Simulation summary

KInI3 (R3); WC; cell volume (hexagonal axes): 1286 Å³; number of atoms in the cell: 30; volume per atom: 42.88 Å³
CuPt-ordered InGaAs₂; DFT (PBEsol); cell volume (hexagonal axes): 311.8 Å³; number of formula units Z: 3
rhombohedral LiErS₂ (R3̄m); SevenNet-l3i5 (machine-learned potential); cell volume (hexagonal axes): 241.2 Å³; number of atoms in the cell: 12
orthorhombic NdGeBi (Cmcm); DFT (PBEsol); cell volume: 312.3 Å³; number of formula units Z: 4